First-principles data

compound	space group	case	method	remark	defect formation energy [eV]
Ti-V-Al compound TiVAl2	P4/mmm	neutral vacant vanadium site (Va_V), 36-atom cell, from the pure elements	r²SCAN	-	1.72
SrPtZn	P4/nmm	neutral Pt vacancy, 24-atom cell, from the pure elements	GGA-PBEsol	-	2.04
PdGeS	Pca2_1	neutral vacant sulfur site (Va_S), 24-atom cell, from the pure elements	HSE	doubtful: it includes the strain energy of another functional's geometry	2.02
LaCo2SiP	I4mm	neutral P vacancy, 25-atom cell, from the pure elements	r²SCAN	-	4.45